{"compound": "Cu2Ga2Se3S", "space_group": "C2", "method": "r2SCAN shifted to the HSE06 gap", "RI at 589 nm (almost normal to the bc plane)": 3.06, "refractive index at 589 nm at 5° to the c axis": 3.12, "index of refraction for b-polarized light (589 nm)": 3.12}
{"compound": "Fe3Ni7", "space_group": "C2/m", "method": "DFT-r2SCAN", "remark": "metallic, and in good metals electrons carry most of the heat", "ratio of bulk to shear moduli (K/G)": 2.14, "compressional wave velocity [km s⁻¹]": 6.17, "shear wave velocity [km s⁻¹]": 3.31, "average sound velocity [km s⁻¹]": 3.70, "Θ_D [K]": 496, "κ_L,min [W m⁻¹ K⁻¹]": 1.4}
{"compound": "Co3O4(100)/MgSiAs2(001) junction", "method": "r2SCAN+rVV10", "ideal work of separation (W_sep) [J/m^2]": 3.21, "shortest interatomic distance across the interface [angstrom]": 1.67, "dipole potential step across the interface [eV]": 0.24}
{"compound": "EuIrAgH6", "space_group": "F-43m", "method": "DFT-r2SCAN", "4d orbital population per Ag atom (occupied states)": 9.9, "occupied Ag 4d band center relative to the valence band maximum [eV]": -4.92, "1s orbital population per H atom (occupied states)": 1.1, "occupied H 1s band center relative to the valence band maximum [eV]": -6.01}
{"compound": "Y2SiCrO8", "space_group": "I-4", "method": "DFT-r2SCAN", "strong-absorption onset (α = 10 μm⁻¹) [eV]": 2.085, "reflectance R at λ = 589 nm [%]": 21.02, "n at 589 nm": 2.587, "extinction coefficient κ (λ = 589 nm)": 0.485, "n at 193 nm": 2.264, "extinction coefficient κ (λ = 193 nm)": 0.559}
{"compound": "BaMg2PNO8", "space_group": "P3", "method": "MACE-MPA-0+D3(BJ) (machine-learned potential)", "E_f [eV/atom]": -2.19}
{"compound": "Mg3Cd3Zn2Se8", "space_group": "P-4", "system": "Sb_Cd (site 2 of 2), site fraction 1/6", "method": "DFT (LDA)", "remark": "doubtful", "total magnetic moment per cell [Bohr magnetons]": 0.333, "largest local magnetic moment (spin contribution) [Bohr magnetons]": 0.217}
{"compound": "BaSrZr2O6", "space_group": "P4/mmm", "method": "DFT-r2SCAN", "principal EFG component V_zz at the Ba site [×10²¹ V/m²]": 0.45, "Ba-site field-gradient asymmetry parameter": 0.00, "modulus of the barium nuclear quadrupole coupling e²Qq/h [MHz]": 2.58, "position of the highest-frequency peak in the barium NQR spectrum [MHz]": 1.29, "principal EFG component V_zz at the Sr site [×10²¹ V/m²]": -0.189, "Sr-site field-gradient asymmetry parameter": 0.00}
{"compound": "NiAgAl2", "space_group": "P4/mmm", "system": "Fe_Ni, site fraction 1/8", "method": "PBEsol+SOC", "DOS within ~0.4 eV of E_F [states/eV per atom]": 0.315, "largest local magnetic moment (spin contribution) [Bohr magnetons]": 0.913, "magnitude of the largest atomic orbital magnetic moment [Bohr magnetons]": 0.022}
{"compound": "Ti5MoC3N3", "space_group": "P3m1", "method": "DFT-r2SCAN", "DOS within ~0.4 eV of E_F [states/eV per atom]": 0.343}
{"compound": "FeNbO3F", "space_group": "P2_1/m", "method": "DFT-HSE06", "magnitude of the largest Fe magnetic moment within atomic spheres [Bohr magnetons]": 3.37}
{"compound": "LaGaOS2", "space_group": "Pbcm", "system": "N on O's site, in the growth that favours it most", "method": "r2SCAN with HSE06 band edges", "remark": "further charges may be stable", "charge-state 0 formation energy (E_F at the VB maximum) [eV]": 1.91, "charge-state -1 formation energy (E_F at the VB maximum) [eV]": 2.40}
{"compound": "Pb2HgCl6", "space_group": "Pnnm", "method": "r2SCAN+rVV10", "principal EFG component V_zz at the Pb site [×10²¹ V/m²]": 5.41, "Pb-site field-gradient asymmetry parameter": 0.48}
{"compound": "Rb2Au2Pb", "space_group": "C2/c", "method": "DFT-r2SCAN", "electronic DOS at the Fermi energy [per eV per atom]": 0.21}
{"compound": "Sc2ZrIr9", "space_group": "P4/mmm", "method": "DFT-r2SCAN", "N(E_F) with SOC [per eV per atom]": 1.03, "SOC-corrected cohesive energy [eV/atom]": 6.62}
{"compound": "Rb3Pr2NdO6", "space_group": "C2/m", "method": "DFT-r2SCAN", "average volume of rubidium atoms by Bader partitioning [Å3]": 24.7, "average volume of praseodymium atoms by Bader partitioning [Å3]": 18.1, "average volume of neodymium atoms by Bader partitioning [Å3]": 17.4, "average volume of oxygen atoms by Bader partitioning [Å3]": 17.0}
{"compound": "Na2CdO2", "space_group": "P2_1/c", "method": "DFT-r2SCAN", "effective mass of holes at 4° to the c-axis [m₀]": 2.1, "b-axis hole mass m_h,b [m₀]": 4.8, "valence-band hole effective mass at an angle of 4° to the reciprocal axis a* [m₀]": 25}
{"compound": "Ca2RhAu3Ga4", "space_group": "P-4m2", "method": "DFT-r2SCAN", "real permittivity ε′ at 633 nm": -12, "imaginary part of the dielectric function at 633 nm": 18}
{"compound": "Zr4Cu3", "space_group": "I4/mmm", "method": "DFT-r2SCAN", "abs. cross section per particle volume (small sphere in water, 400–700 nm) [μm²/μm³]": 12, "abs. cross section per particle volume (small sphere in water, 700–1350 nm) [μm²/μm³]": 5.0}
{"compound": "Cd3ZnSeTe3", "space_group": "R3m", "system": "-1.5% biaxial strain in the (10-10) plane", "method": "DFT-HSE06", "volume per atom [A^3/atom]": 31.6}
{"compound": "MoB2(10-14)/rhombohedral BaTiO3(11-20) junction", "method": "r2SCAN+rVV10", "shortest interatomic distance across the interface [angstrom]": 1.44, "dipole potential step across the interface [eV]": 1.33}
{"compound": "EuHPO4", "space_group": "P21/c", "method": "DFT-HSE06", "calculated E_g [eV]": 2.98}
{"compound": "Ba6ZrO8", "space_group": "Fm-3m", "method": "Boltzmann equation in r2SCAN", "proportion of κ_L due to wave-like phonon tunnelling at 300 K (Boltzmann equation, r2SCAN) [%]": 21.29, "r2SCAN Boltzmann-transport lattice thermal conductivity anisotropy (highest/lowest direction) at 300 K": 1.00, "r2SCAN phonon thermal conductivity κ_ph in the direction of poorest heat conduction at 300 K [W m⁻¹ K⁻¹]": 1.80, "average frequency-normalised phonon linewidth at 300 K (Boltzmann transport, r2SCAN) [%]": 6.32, "direction-averaged lattice contribution to the thermal conductivity at 300 K from Boltzmann transport theory at the r2SCAN level [W m⁻¹ K⁻¹]": 1.80}
{"compound": "Ni6Zn5Sn", "space_group": "Cmmm", "method": "DFT-r2SCAN", "principal EFG component V_zz at the Sn site [×10²¹ V/m²]": -5.80, "Sn-site field-gradient asymmetry parameter": 0.05}
{"compound": "Hf6RhIr5", "space_group": "C2/m", "method": "DFT-r2SCAN", "calculated band gap with SOC [eV]": 0.00}
{"compound": "Co3Ga2Ge2", "space_group": "Immm", "method": "DFT-r2SCAN", "B_0 [GPa]": 153}
{"compound": "FeC3O3Se", "space_group": "P-1", "method": "r2SCAN+rVV10", "4p orbital population per Se atom (occupied states)": 4.0, "occupied Se 4p band center relative to the valence band maximum [eV]": -2.77}
{"compound": "CaTi5O11", "space_group": "Pnma", "method": "r2SCAN + SOC", "energy separation of the spin-split valence bands [meV]": 0.00, "valence-band spin-splitting constant [eV Å]": 0.00, "conduction band spin-splitting energy [meV]": 0.00, "spin-splitting parameter α of the conduction band [eV Å]": 0.00}
{"compound": "Rb2Zn2AsP", "space_group": "P-6m2", "system": "V_As, under the most favorable growth conditions for the defect", "method": "r2SCAN+rVV10 with HSE06 band edges", "charge-state +2 formation energy (E_F at the VB maximum) [eV]": 1.92, "charge-state +1 formation energy (E_F at the VB maximum) [eV]": 1.52, "charge-state -1 formation energy (E_F at the VB maximum) [eV]": 3.24, "charge-state -2 formation energy (E_F at the VB maximum) [eV]": 4.50}
{"compound": "BiNiO3 (bismuth nickelate)", "space_group": "P2_1/m", "system": "(110)-oriented surface, outermost layer O, subsurface Bi2O, from the bulk band edges", "method": "DFT-HSE06", "surface ionization energy [eV]": 5.22}
{"compound": "LiTl2RhCl6", "space_group": "P-3m1", "method": "r2SCAN+rVV10", "electron density-of-states effective mass [m₀]": 3.5, "effective DOS N_c (T = 300 K) [per cm³]": 1.6e+20, "CB1–CB2 separation [eV]": 0.40, "hole effective mass [m₀]": 2.3, "m_h* (DOS) [m₀]": 7.4, "N_v at 300 K [per cm³]": 5e+20}
{"compound": "RhSn2", "space_group": "I4/mcm", "method": "DFT-r2SCAN", "vibrational free energy at 50 K [meV/atom]": 22, "vibrational free energy at 100 K [meV/atom]": 16, "vibrational free energy at 200 K [meV/atom]": -9, "vibrational free energy at 298 K [meV/atom]": -46, "vibrational free energy at 600 K [meV/atom]": -202, "vibrational free energy at 1000 K [meV/atom]": -469}